potassium hexafluorohafnate (P-62m, #189)
functional: r2SCAN
ρ: 5.03 g cm⁻³
E_hull (compound itself excluded from the hull): 49 meV per atom
E_coh per atom: 5.15 eV per atom
expt.: K2HfF6 (C2/c): density = 4.76 g/cm³

K3Sr2Y3Se8 (Pm, #6)
functional: r2SCAN+rVV10
ρ: 4.25 g cm⁻³
E_hull (compound itself excluded from the hull): 37 meV per atom
E_coh per atom: 4.69 eV per atom